Crystal  Theory  Interfacial work of separation [J m-2]  Shortest nearest-neighbour distance across the interface [Å]  Interface dipole [eV]
Fm-3m PbTe(100) on P-31m SrSb2O6(10-12)  r2SCAN+rVV10  0.631  2.30  -0.677
XeF4(10-2) [P21/c] grown on GaAs(110) [F-43m]  r2SCAN+rVV10  2.44  1.76  1.69